Computed values

Within DFT-r2SCAN, Ba2PdO2Cl2 [No. 139] is found to have a magnetic moment of 0.00 μB/formula unit.

Cs4Mn3V4O15 [No. 12] was studied in DFT-r2SCAN, where its magnetic moment equals 0.00 μB per formula unit.

TiMn3Co4 [No. 229] was studied in DFT-r2SCAN, where its net magnetic moment per f.u. equals 13.16 Bohr magnetons.

Within DFT-HSE06, AgCl2 [P42/m] is found to have a magnetic moment of 0.00 μB per formula unit.